- PZT 50/50 (Cm): HSE06 hybrid DFT calculated least direct gap 3.89 eV, calculated band gap with spin-orbit coupling 3.64 eV, calculated least direct gap with spin-orbit coupling 3.64 eV
- KCu2VSe4 (Ama2): r²SCAN shifted to the HSE06 gap calculated onset above band gap 0.12 eV, onset of direct absorption at 10 per μm 2.23 eV, direct absorption at 589 nm 6.0 per μm, efficiency of an ideal solar cell 0.5 μm thick by direct absorption 23.8 %
- Ba2Pd4GaSn3 (P-4m2): r2SCAN meta-GGA absorption of a small sphere in water (400 to 700 nm) 36 μm²/μm³, absorption of a small sphere in water (700 to 1350 nm) 4.9 μm²/μm³
- AgMgAsO4 (I-4): r2SCAN meta-GGA (remark: signs depend on the cell's orientation) ions' part of the Pockels coefficient (r13) 3.33 pm/V, ions' part of the Pockels coefficient (r51) 1.67 pm/V, ions' part of the Pockels coefficient (r63) -0.59 pm/V, ions' part of the Pockels coefficient (r41) -0.29 pm/V